[r²SCAN+rVV10] hexagonal GaHg3AsSCl4 [P63mc]: energy above the convex hull = 0.0 meV per atom, atomization energy per atom = 2.50 eV/atom, density = 5.69 g cm⁻³, formation energy with SOC = -0.841 eV/atom
[DFT (r2SCAN)] HfSn2S2Se4 [P3m1] (remark: doubtful: it includes the strain energy of another functional's geometry): formation energy per atom = -0.8 eV/atom